Computed values

Calculations on Sc2Rh2Au (space group P4/mbm) with DFT-r2SCAN yield an E above hull of 102 meV/atom, an E_coh per atom of 5.30 eV per atom, an electronic density of states at the Fermi level N(EF) of 0.51 per eV per atom, a band value of the electronic specific heat coefficient of 6.00 mJ/(mol K²), a D_calc of 9.42 g/cc and a ΔHf (incl. SOC) of -0.834 eV per atom.
With DFT-r2SCAN, we obtain for YbNi4Tl (space group F-43m) an E above hull of 24 meV/atom, an E_coh per atom of 3.96 eV per atom, an electronic density of states at the Fermi level N(EF) of 0.81 per eV per atom, a band value of the electronic specific heat coefficient of 11.40 mJ/(mol K²), a D_calc of 11.91 g/cc and a ΔHf (incl. SOC) of -0.205 eV per atom.
With DFT-r2SCAN, we obtain for ZrFe4B2 (space group P42/mnm) an E above hull of 152 meV/atom, an E_coh per atom of 5.55 eV per atom, an electronic density of states at the Fermi level N(EF) of 0.52 per eV per atom, a band value of the electronic specific heat coefficient of 8.61 mJ/(mol K²) and a D_calc of 7.24 g/cc.
With DFT-r2SCAN, we obtain for Sc3ZrAl8 (space group R3m) an E above hull of 0.0 meV/atom, an E_coh per atom of 4.43 eV per atom, an electronic density of states at the Fermi level N(EF) of 0.39 per eV per atom, a band value of the electronic specific heat coefficient of 11.0 mJ/(mol K²) and a D_calc of 3.43 g/cc.
With DFT-r2SCAN, we obtain for Y2Pd2Au (space group P4/mbm) an E above hull of 29 meV/atom, an E_coh per atom of 4.88 eV per atom, an electronic density of states at the Fermi level N(EF) of 0.56 per eV per atom, a band value of the electronic specific heat coefficient of 6.65 mJ/(mol K²), a D_calc of 9.26 g/cc and a ΔHf (incl. SOC) of -0.909 eV per atom.
With DFT-r2SCAN, we obtain for Na3TaF8 (sodium octafluorotantalate) (space group C2/c) a constant-volume heat capacity at 50 K of 52 J/(mol K), a constant-volume heat capacity at 100 K of 121 J/(mol K), a constant-volume heat capacity at 200 K of 212 J/(mol K), a constant-volume heat capacity at 298 K of 252 J/(mol K), a constant-volume heat capacity at 600 K of 286 J/(mol K) and a constant-volume heat capacity at 1000 K of 294 J/(mol K).
With r2SCAN+rVV10, we obtain for a-HfO2–Nb2O5 (91.3 mol% HfO2, 8.7 mol% Nb2O5) (remark: a learned potential made the glass) a vibrational entropy (300 K) of 2.41 k_B per atom and a phonon zero-point energy of 68.5 meV/atom.
Calculations on CrRh2 (space group P63/mmc) with PBEsol+DMFT yield a Sommerfeld constant of 6.861 mJ/(mol K²).
Calculations on Ba2In3Ga5 (space group P-4m2) with DFT-r2SCAN yield an E above hull of 31 meV/atom, an E_coh per atom of 3.03 eV per atom, an electronic density of states at the Fermi level N(EF) of 0.30 per eV per atom, a band value of the electronic specific heat coefficient of 7.0 mJ/(mol K²) and a D_calc of 6.32 g/cc.
Experimentally, NiZr2 (I4/mcm) has a Sommerfeld coefficient of 14.55 mJ/(mol K²) (CuAl2 type). Calculations on CuAl2-type NiZr2 with PBEsol+DMFT yield a Sommerfeld constant of 7.932 mJ/(mol K²).
With DFT-r2SCAN, we obtain for LaNiAl3 (space group Pnma) an E above hull of 37 meV/atom, an E_coh per atom of 4.45 eV per atom, an electronic density of states at the Fermi level N(EF) of 0.50 per eV per atom, a band value of the electronic specific heat coefficient of 5.85 mJ/(mol K²) and a D_calc of 4.94 g/cc.
Calculations on Y2FeRh2Ir2B4 (space group Fmmm) with DFT-r2SCAN yield an E above hull of 46 meV/atom, an E_coh per atom of 6.42 eV per atom, an electronic density of states at the Fermi level N(EF) of 0.18 per eV per atom, a band value of the electronic specific heat coefficient of 4.6 mJ/(mol K²), a D_calc of 10.02 g/cc and a ΔHf (incl. SOC) of -0.702 eV per atom.